Computed values

Formula	Symmetry	Method	Result
RuOs3Si4	No. 229	DFT-LDA	cell volume V 197.6 Å³; number of formula units Z 2; volume per atom 12.35 Å³
InGeSb	No. 139	r²SCAN+rVV10	unit cell volume 325.1 Å³; number of atoms in the cell 12
Sn3SSe2	No. 71	PET-MAD-S 1.6 (machine-learned potential)	volume of the conventional unit cell 318.3 Å³; number of formula units Z 2; volume per atom 26.53 Å³
MgZn2HgSe4	No. 39	DFT (PBEsol)	unit cell volume 793.8 Å³; number of atoms in the cell 32; volume per atom 24.81 Å³
MoSnPt2Se8	No. 10	r²SCAN+rVV10	unit-cell volume 271.1 Å³; number of formula units Z 1
PCl3	No. 173	rev-vdW-DF2	unit cell volume 229.7 Å³; number of formula units Z 2; volume per atom 28.71 Å³
EuGeN2	No. 156	PET-OMat-S (machine-learned potential)	cell volume 65.14 Å³; number of formula units Z 1; volume per atom 16.29 Å³
Ti2N2O	No. 36	MACE-MPA-0 (machine-learned potential)	unit cell volume (Z = 4) 337.0 Å³; volume per atom 16.85 Å³
Na2CdCl4	No. 65	r²SCAN+D4	volume of the conventional unit cell 343.5 Å³; number of atoms in the cell 14
Zn4SnGe3N8	No. 1	PET-OMat-S+D3(BJ) (machine-learned potential)	unit cell volume (16 atoms) 191.8 Å³
CuRuO3F	No. 2	DFT (r2SCAN)	cell volume 137.3 Å³; number of formula units Z 2
Na2CdTe2	P3m1	DFT (r2SCAN)	unit cell volume 153.7 Å³; number of atoms in the cell 5
PS2	No. 4	rVV10	unit cell volume (24 atoms) 543.6 Å³; volume per atom 22.65 Å³
Mg6IrRh2Cu3	No. 12	DFT (PBEsol)	unit cell volume (24 atoms) 353.4 Å³
Ti3N2	No. 167	DFT (PBEsol)	cell volume (hexagonal axes) 327.5 Å³; number of atoms in the cell 30; volume per atom 10.92 Å³
Zr2CoZn3	No. 166	DFT (r2SCAN)	volume of the unit cell (hexagonal axes, Z = 3) 287.6 Å³; volume per atom 15.98 Å³